{"compound": "iron(II) oxide", "space_group": "C2/c", "method": "HSE06", "unit cell volume [Å³]": 81.52, "number of atoms in the cell": 8, "volume per atom [Å³]": 10.19}
{"compound": "BiSBr", "space_group": "P21/m", "method": "r2SCAN+D3(BJ)", "unit cell volume (6 atoms) [Å³]": 182.6}
{"compound": "InNiY", "space_group": "P6_3/mmc", "method": "r2SCAN", "volume of the unit cell (Z = 2) [Å³]": 123.4}
{"compound": "germanium disulfide", "space_group": "Pnnm", "method": "HSE06", "conventional cell volume (Z = 2) [Å³]": 133.9}
{"compound": "CoMn3Sb5", "space_group": "P6_3/mmc", "method": "r2SCAN+rVV10", "cell volume [Å³]": 766.1, "number of atoms in the cell": 36}
{"compound": "diamond cubic silicon", "space_group": "Fd-3m", "method": "AM05", "unit cell volume (8 atoms) [Å³]": 163.0, "volume per atom [Å³]": 20.37}
{"compound": "AlZnBaGe2", "space_group": "I-4m2", "method": "r2SCAN", "unit cell volume [Å³]": 229.3, "number of atoms in the cell": 10, "volume per atom [Å³]": 22.93}
{"compound": "cerium nitride", "space_group": "Fm-3m", "method": "r2SCAN", "conventional cell volume [Å³]": 131.1, "number of atoms in the cell": 8, "volume per atom [Å³]": 16.39}
{"compound": "AlZn2NO2", "space_group": "Cmc2_1", "method": "r2SCAN+D3(BJ)-ATM", "unit-cell volume (Z = 4) [Å³]": 268.7}
{"compound": "C8H10N4NiO6S2", "space_group": "P-1", "method": "r2SCAN+rVV10", "conventional cell volume [Å³]": 297.6, "number of atoms in the cell": 31, "volume per atom [Å³]": 9.600}
{"compound": "wurtzite gallium nitride", "space_group": "P6_3mc", "method": "LDA", "cell volume V (Z = 2) [Å³]": 45.98, "volume per atom [Å³]": 11.50}
{"compound": "SnAg", "space_group": "I4/m", "method": "PET-OMat-S (machine-learned potential)", "volume of the conventional unit cell (Z = 8) [Å³]": 370.1}
{"compound": "PaTm2Tl2Se6", "space_group": "C2/m", "method": "r2SCAN+rVV10", "volume of the unit cell [Å³]": 671.9, "number of atoms in the cell": 22, "volume per atom [Å³]": 30.54}
{"compound": "Ca3Ag3As2P", "space_group": "P3", "method": "PBEsol", "volume of the conventional unit cell [Å³]": 362.6, "number of atoms in the cell": 18}
{"compound": "MgNa2Te2", "space_group": "Ibam", "method": "r2SCAN+rVV10", "unit cell volume (Z = 4) [Å³]": 611.2}
{"compound": "PbMgTh", "space_group": "I4/mmm", "method": "r2SCAN", "unit cell volume [Å³]": 335.5, "number of formula units Z": 4}
{"compound": "TiLaP2", "space_group": "R-3m", "method": "r2SCAN", "unit cell volume (hexagonal axes, 12 atoms) [Å³]": 248.4}
{"compound": "Bi4Ti3Ba", "space_group": "Fmmm", "method": "r2SCAN+rVV10", "unit cell volume [Å³]": 1668, "number of atoms in the cell": 64}
{"compound": "ZrTl4O4", "space_group": "P-1", "method": "r2SCAN", "unit-cell volume [Å³]": 396.5, "number of formula units Z": 2}
{"compound": "Ga3AsSb2", "space_group": "Imm2", "method": "PBEsol", "volume of the unit cell (12 atoms) [Å³]": 318.1}
{"compound": "In8Ag4Eu", "space_group": "I4/mmm", "method": "r2SCAN", "volume of the conventional unit cell [Å³]": 591.0, "number of atoms in the cell": 26, "volume per atom [Å³]": 22.73}
{"compound": "Hf2CN", "space_group": "P4/mmm", "method": "SevenNet-l3i5 (machine-learned potential)", "cell volume (Z = 1) [Å³]": 48.36}
{"compound": "V7Ru5", "space_group": "Cmmm", "method": "PET-MAD-S 1.6 (machine-learned potential)", "cell volume V (Z = 2) [Å³]": 318.9}
{"compound": "Zn6Ag2Mg", "space_group": "C2/m", "method": "PBEsol", "unit cell volume (18 atoms) [Å³]": 275.4}